Simulation summary

We ran DFT-r2SCAN on gamma-yttrium disilicate and found that its percent change of axes for 1 percent of volume (a) is 0.41, its percent change of axes for 1 percent of volume (b) is 0.22 and its percent change of axes for 1 percent of volume (c) is 0.38.
We ran DFT-r2SCAN on LiZrSe2 (space group P-3m1) and found that its percent change of axes for 1 percent of volume (a) is 0.28 and its percent change of axes for 1 percent of volume (c) is 0.44.